{"formula": "RhGe contact to Cd2SeTe (001)", "xc": "r2SCAN with HSE06 band edges", "remark": "this method failed a lab check: a barrier's change between two contacts on one III–V crystal; this method failed a lab check: a barrier's change between two nitrides or other such compounds on Si or Ge", "Schottky barrier height for electrons [eV]": 0.14, "Schottky barrier height for holes [eV]": 0.95}
{"formula": "R-3m PtCoO2(01-12) on I-42d AgGaTe2(101)", "xc": "r2SCAN+rVV10 with HSE06 band edges", "remark": "this method failed a lab check: a barrier's change between two metals on one substrate", "Schottky barrier height for electrons [eV]": 0.580, "Schottky barrier height for holes [eV]": 0.478}
{"formula": "α-FeSi2 contact to ZnSe (001)", "xc": "r2SCAN with HSE06 band edges", "remark": "this method failed a lab check: a barrier's change between two contacts on one III–V crystal; this method failed a lab check: a barrier's change between two nitrides or other such compounds on Si or Ge", "Schottky barrier height for electrons [eV]": 1.74, "Schottky barrier height for holes [eV]": 0.55}
{"formula": "Im-3m W(110) on P-3m1 HfS2(0001)", "xc": "r2SCAN+rVV10 with HSE06 band edges", "remark": "this method failed a lab check: a barrier's change between two metals on one substrate", "Schottky barrier height for electrons [eV]": 0.19, "Schottky barrier height for holes [eV]": 1.66}
{"formula": "cubic Ti2C (111) on an orthorhombic LiC (112) substrate", "xc": "r2SCAN+rVV10 with HSE06 band edges", "remark": "this method failed a lab check: a barrier's change between two metals on one substrate", "Schottky barrier height for electrons [eV]": 0.51, "Schottky barrier height for holes [eV]": 4.14}
{"formula": "Gd5Si3 on 6H-SiC(000-1)", "xc": "r2SCAN with HSE06 band edges", "remark": "this method failed its lab check; 4f levels left out", "Schottky barrier height for electrons [eV]": 2.19, "Schottky barrier height for holes [eV]": 0.72}
{"formula": "Sr5Si3 contact to Si (001)", "xc": "r2SCAN with HSE06 band edges", "Schottky barrier height for electrons [eV]": 0.190, "Schottky barrier height for holes [eV]": 0.929}
{"formula": "Eu contact to CdS (0001)", "xc": "r2SCAN with HSE06 band edges", "remark": "this method failed a lab check: a barrier's change between two contacts on one III–V crystal; this method failed a lab check: a barrier's change between two nitrides or other such compounds on Si or Ge", "Schottky barrier height for electrons [eV]": -0.24, "Schottky barrier height for holes [eV]": 2.41}
{"formula": "Mg contact to CdSe (10-10)", "xc": "r2SCAN with HSE06 band edges", "remark": "this method failed a lab check: a barrier's change between two contacts on one III–V crystal; this method failed a lab check: a barrier's change between two nitrides or other such compounds on Si or Ge", "Schottky barrier height for electrons [eV]": -0.357, "Schottky barrier height for holes [eV]": 1.77}
{"formula": "Zr3Co contact to ZnO (10-10)", "xc": "r2SCAN with HSE06 band edges", "remark": "this method failed its lab check", "Schottky barrier height for electrons [eV]": -0.27, "Schottky barrier height for holes [eV]": 2.77}
{"formula": "Fm-3m Cu(100) on Pm-3m PbTiO3(100)", "xc": "r2SCAN+rVV10 with HSE06 band edges", "remark": "this method failed a lab check: a barrier's change between two metals on one substrate", "Schottky barrier height for electrons [eV]": 0.237, "Schottky barrier height for holes [eV]": 2.47}
{"formula": "NbCrN contact to AlAs (001)", "xc": "r2SCAN with HSE06 band edges", "remark": "this method failed its lab check", "Schottky barrier height for electrons [eV]": 0.89, "Schottky barrier height for holes [eV]": 1.10}
{"formula": "amorphous Al0.5Si0.5N1.17 on monolayer MoTe2", "xc": "r2SCAN with hybrid band edges", "remark": "a learned potential made the glass; this method failed its lab check", "conduction-band edge of Al0.5Si0.5N1.17 above that of MoTe2 [eV]": 1.629, "valence-band edge of MoTe2 above that of Al0.5Si0.5N1.17 [eV]": 1.261}
{"formula": "hexagonal ScTe (10-11) on a rock-salt MgO (100) substrate", "xc": "r2SCAN+rVV10 with HSE06 band edges", "remark": "this method failed a lab check: a barrier's change between two metals on one substrate", "Schottky barrier height for electrons [eV]": 1.86, "Schottky barrier height for holes [eV]": 4.84}
{"formula": "Ag3Sb contact to InAlAs2 (001)", "xc": "r2SCAN with HSE06 band edges", "remark": "this method failed its lab check", "Schottky barrier height for electrons [eV]": 0.70, "Schottky barrier height for holes [eV]": 0.66}
{"formula": "tetragonal NbP (101) on a cubic RbGeI3 (100) substrate, fit 3", "xc": "r2SCAN+rVV10 with HSE06 band edges", "remark": "this method failed a lab check: a barrier's change between two metals on one substrate", "Schottky barrier height for electrons [eV]": 0.693, "Schottky barrier height for holes [eV]": -0.335}
{"formula": "1T'-MoTe2 (001) on a cubic MnS (100) substrate", "xc": "r2SCAN+rVV10 with HSE06 band edges", "remark": "this method failed a lab check: a barrier's change between two metals on one substrate", "Schottky barrier height for electrons [eV]": 2.17, "Schottky barrier height for holes [eV]": 0.65}
{"formula": "cubic AuZn (110) on a cubic RbHgF3 (110) substrate", "xc": "r2SCAN+rVV10 with HSE06 band edges", "remark": "this method failed a lab check: a barrier's change between two metals on one substrate", "Schottky barrier height for electrons [eV]": 0.313, "Schottky barrier height for holes [eV]": 1.91}
{"formula": "cubic ScAs (100) on a hexagonal CaP (10-10) substrate", "xc": "r2SCAN+rVV10 with HSE06 band edges", "remark": "this method failed a lab check: a barrier's change between two metals on one substrate", "Schottky barrier height for electrons [eV]": 0.77, "Schottky barrier height for holes [eV]": 0.25}
{"formula": "PtBi2 contact to CdZnTe2 (110)", "xc": "r2SCAN with HSE06 band edges", "remark": "this method failed its lab check", "Schottky barrier height for electrons [eV]": 0.73, "Schottky barrier height for holes [eV]": 0.75}
{"formula": "HfGe2 contact to InAs (001)", "xc": "r2SCAN with HSE06 band edges", "remark": "this method failed a lab check: a barrier's change between two contacts on one III–V crystal; this method failed a lab check: a barrier's change between two nitrides or other such compounds on Si or Ge", "Schottky barrier height for electrons [eV]": -0.323, "Schottky barrier height for holes [eV]": 0.572}
{"formula": "pyrite-type PdSb2 (111) on a zircon-type NbBO4 (110) substrate", "xc": "r2SCAN+rVV10 with HSE06 band edges", "remark": "this method failed a lab check: a barrier's change between two metals on one substrate", "Schottky barrier height for electrons [eV]": 0.72, "Schottky barrier height for holes [eV]": 3.59}
{"formula": "C15 YRh2 (111) on a hexagonal WS2 (0001) substrate", "xc": "r2SCAN+rVV10 with HSE06 band edges", "remark": "this method failed a lab check: a barrier's change between two metals on one substrate", "Schottky barrier height for electrons [eV]": 0.48, "Schottky barrier height for holes [eV]": 1.03}
{"formula": "antifluorite Rh2P (110) on an orthorhombic LaCrO3 (100) substrate", "xc": "r2SCAN+rVV10 with HSE06 band edges", "remark": "this method failed a lab check: a barrier's change between two metals on one substrate", "Schottky barrier height for electrons [eV]": 2.48, "Schottky barrier height for holes [eV]": 1.92}